Simulation summary

r²SCAN+rVV10 with HSE06 band edges gives a trigonal Si3N4 (10-10)/ScAuSn (110) stack a valence band step from the substrate to the film of -2.58 eV and a conduction band step from the substrate to the film of 3.41 eV.

r²SCAN+rVV10 with HSE06 band edges gives P-4m2 AlGaAs2(112) [zincblende (110)] on P-4m2 AlInAs2(100) [zincblende (110)], fit 4 (remark: not checked against measurements) a valence band step from the substrate to the film of -0.15 eV and a conduction band step from the substrate to the film of 0.20 eV.

r²SCAN+rVV10 with dielectric-dependent hybrid r²SCAN band edges gives Fm-3m SrF2(110) on F-43m GaAs(110) (remark: this method missed its lab check) a valence band step from the substrate to the film of -8.62 eV and a conduction band step from the substrate to the film of 2.40 eV.

r²SCAN+rVV10 with HSE06 band edges predicts that a CdTe (110)/FeAs2 (010) stack has a valence band step from the substrate to the film of 0.06 eV and a conduction band step from the substrate to the film of 0.03 eV.

r²SCAN+rVV10 with HSE06 band edges gives an AlGaAs2 (112) [zincblende (110)]/CoF2 (100) stack a valence band step from the substrate to the film of 2.95 eV and a conduction band step from the substrate to the film of -0.263 eV.

r²SCAN+rVV10 with HSE06 band edges predicts that a Ba2NF (10-14)/Mg2NF (001) stack has a valence band step from the substrate to the film of 0.73 eV and a conduction band step from the substrate to the film of -1.11 eV.

r²SCAN+rVV10 with HSE06 band edges gives Fm-3m CdF2(111) on Fm-3m Xe(111) a valence band step from the substrate to the film of -1.55 eV and a conduction band step from the substrate to the film of -3.30 eV.

r²SCAN+rVV10 with HSE06 band edges gives F-43m CuI(110) on Imma Zn2SnO4(010) [spinel (110)] a valence band step from the substrate to the film of 1.97 eV and a conduction band step from the substrate to the film of 1.71 eV.

r²SCAN+rVV10 with HSE06 band edges gives Pnna BiNbO4(010) on Cm ScAl3N4(010) [wurtzite (11-20)] a valence band step from the substrate to the film of -1.40 eV and a conduction band step from the substrate to the film of -2.30 eV.

r²SCAN+rVV10 with HSE06 band edges gives a Ba2CaWO6 (110)/Rh2S3 (100) stack a valence band step from the substrate to the film of -2.18 eV and a conduction band step from the substrate to the film of 0.92 eV.

r²SCAN+rVV10 predicts that an AgInSe2 (103)/CuGaTe2 (103) stack, coincidence cell 2 (remark: not checked against measurements) has a valence band step from the substrate to the film of -0.73 eV and a conduction band step from the substrate to the film of -1.00 eV.

r²SCAN+rVV10 with HSE06 band edges predicts that a hexagonal MoTe2 (0001)/Li2O (111) stack has a valence band step from the substrate to the film of 0.26 eV and a conduction band step from the substrate to the film of -5.20 eV.

r²SCAN+rVV10 with dielectric-dependent hybrid r²SCAN band edges predicts that I-42d ZnSnSb2(101) on I-42d AgAlTe2(101), fit 2 (remark: this method missed its lab check) has a valence band step from the substrate to the film of 0.64 eV and a conduction band step from the substrate to the film of -1.33 eV.

r²SCAN+rVV10 with HSE06 band edges gives a Na2PtO2 (001)/YBO3 (100) stack a valence band step from the substrate to the film of 2.36 eV and a conduction band step from the substrate to the film of -1.57 eV.

r²SCAN+rVV10 with HSE06 band edges gives P-3m1 La2O2S(0001) on Fm-3m K2SiF6(111) a valence band step from the substrate to the film of 4.83 eV and a conduction band step from the substrate to the film of -1.29 eV.

r²SCAN+rVV10 with HSE06 band edges predicts that a Cu2SiS3 (010)/NaI (110) stack has a valence band step from the substrate to the film of 1.58 eV and a conduction band step from the substrate to the film of -0.383 eV.

r²SCAN+rVV10 with HSE06 band edges gives R-3m SrCN2(11-20) on R-3c Al2O3(01-12), fit 2 a valence band step from the substrate to the film of 1.42 eV and a conduction band step from the substrate to the film of -2.37 eV.

r²SCAN+rVV10 with HSE06 band edges gives a TlSe (110)/InP (110) stack a valence band step from the substrate to the film of 0.186 eV and a conduction band step from the substrate to the film of -0.673 eV.

r²SCAN+rVV10 with HSE06 band edges predicts that a CaPtF6 (01-12)/GaPO4 (10-10) stack has a valence band step from the substrate to the film of 1.14 eV and a conduction band step from the substrate to the film of -0.93 eV.

r²SCAN+rVV10 with HSE06 band edges gives a tetragonal PbTiO3 (100)/WSe2 (0001) stack a valence band step from the substrate to the film of -0.858 eV and a conduction band step from the substrate to the film of 0.584 eV.

r²SCAN+rVV10 with HSE06 band edges gives an InGaN2 (010) [wurtzite (10-10)]/CdO (100) stack a valence band step from the substrate to the film of 0.93 eV and a conduction band step from the substrate to the film of 1.65 eV.

r²SCAN+rVV10 with HSE06 band edges predicts that a BaHBr (001)/hexagonal GaN (10-10) stack has a valence band step from the substrate to the film of -0.14 eV and a conduction band step from the substrate to the film of 0.74 eV.

r²SCAN+rVV10 with HSE06 band edges gives a Zr3GeO8 (001)/CaO2 (001) stack a valence band step from the substrate to the film of -1.80 eV and a conduction band step from the substrate to the film of -1.19 eV.

r²SCAN+rVV10 with HSE06 band edges gives a Mg2NF (101)/K2Te (110) stack, coincidence cell 2 a valence band step from the substrate to the film of -0.0119 eV and a conduction band step from the substrate to the film of 0.879 eV.